| formula | space group | functional | result |
|---|---|---|---|
| CdSnAs2 | R3m | PET-OMAD-S (machine-learned potential) | unit cell volume (hexagonal axes) 338.6 Å³; number of formula units Z 3 |
| monoclinic TaMoSe3Te | Cm | r2SCAN+D3(BJ) | unit cell volume (Z = 4) 544.6 Å³ |